DFT results

Task: estimate the r2SCAN meta-GGA result for Y₇AgS₅ in No. 63.
Answer: states at the Fermi level 0.52 per eV per atom

Task: estimate the r2SCAN+U result for Ba3Cr2NpO9 in P-3m1.
Answer: hole mass (in the ab plane) 3.5 m_e

Task: estimate the r2SCAN meta-GGA result for VCr4Mn5 in P4/mmm.
Answer: mean interband ε2 from 800 to 2500 nm 11

Q: What does BLYP give for CaFeSi₂O₆ in No. 15?
A: The isotropic shear modulus is 50.1 GPa, the isotropic Young's modulus is 128 GPa, the isotropic Poisson's ratio is 0.276, the elastic constant C11 is 190 GPa, the elastic constant C12 is 72.0 GPa and the elastic constant C13 is 50.9 GPa.
Experimentally, it has a shear modulus of 61 GPa (hedenbergite, single crystal, 298 K, isotropic aggregate value).

Task: estimate the r2SCAN meta-GGA result for CrNi₆Rh in No. 69.
Answer: elastic constant (C44) 141 GPa, elastic constant (C55) 62.7 GPa and elastic constant (C66) 143 GPa

Q: What does optPBE-vdW give for KHF2 in R-3m?
A: The lowest optical phonon at the zone centre (negative if imaginary) is 133.3 cm⁻¹.

Task: estimate the r2SCAN meta-GGA result for Sr₃CaCu₂O₆ in No. 8.
Answer: energy above hull 11 meV/atom, cohesive energy 5.02 eV/atom and density 5.21 g/cm³

Task: estimate the QSGW with the vertex result for Li₂In₂GeSe₆ in No. 9 (at the r2SCAN+rVV10 geometry).
Answer: calculated least direct gap 2.93 eV
Experimentally, Li2In2GeSe6 (Cc) has a band gap of 2.3 eV.